Crystal	Space group	Functional	Result
iron(II) diphosphate	P1̄	r2SCAN+U	electron mass (at 38° from the normal to the bc plane) 11 m_e; electron mass (at 37° from c) 26 m_e
Sc3GaO6	R-3	DFT (r2SCAN)	electron mass (in the ab plane) 3.8 m_e; electron mass (along c) 3.5 m_e
C₁₁H₁₅Cl₆NO₃	P2₁	r2SCAN+rVV10	electron mass (along b) 0.94 m_e
AgCuScF₆	C2/c	DFT (r2SCAN)	electron mass (along b) 41 m_e